Simulation summary

r²SCAN gives NiAs-type NiTe a unit-cell volume (4 atoms) of 73.04 Å³ and a volume per atom of 18.26 Å³.